SrCoIn2 (Cmcm) | r²SCAN+rVV10 | cell volume V: 367.9 Å³ | number of atoms in the cell: 16
NbW$_3$S$_8$ (niobium tungsten sulfide) (Pmm2, #25) | PBE+D3(BJ) | unit-cell volume (12 atoms): 211.8 Å³